Computed values

TiSi3C4 [P3m1]
functional: PBEsol
elastic stiffness constant C13: 84.55 GPa
elastic stiffness constant C33: 450.5 GPa
elastic stiffness constant C44: 36.42 GPa
ν_VRH: 0.309
polycrystalline longitudinal elastic wave velocity v_l: 9.736 km/s
v_t (polycrystal): 5.114 km/s

BiSnSb [P3m1], 121Sb Mössbauer spectrum
functional: r2SCAN+rVV10
isomeric shift of Sb referred to InSb: -2.04 mm/s
Mössbauer quadrupole coupling of antimony: -0.75 mm/s
Sb-site V_zz: 1.72 ×10²¹ V/m²
η_Q(Sb): 0.00

LaSrAsTe [R3m], hole transport
functional: r2SCAN + SOC
remark: The undoped crystal's own electrons and holes change the coefficient by 10 μV/K or more up to 10¹⁸ per cm³ at 900 K, and the second set's often at heavier doping and lower temperature too. Those values hang on the gap, and on giving electrons and holes the same relaxation time. r2SCAN usually makes a gap too narrow. HSE06 gives these bands a gap of 1.12 eV
Seebeck coefficient S at T = 900 K and doping concentration 1e+18 cm⁻³: 519 uV/K
Seebeck coefficient S at T = 900 K and doping concentration 1e+19 cm⁻³: 431 uV/K
Seebeck coefficient S at T = 900 K and doping concentration 1e+20 cm⁻³: 248 uV/K
Seebeck coefficient S at T = 900 K and doping concentration 1e+21 cm⁻³: 116 uV/K

Zr2Ti2GeSi [P4mm], (001) surface, ending in Zr over Ge
functional: r²SCAN
work function: 3.18 eV